DFT results

| Crystal | Method | r2SCAN phonon thermal conductivity κph in the direction of best heat conduction at room temperature [W/m-K] |
|---|---|---|
| walstromite (BaCa2Si3O9) | r²SCAN | 2.78 |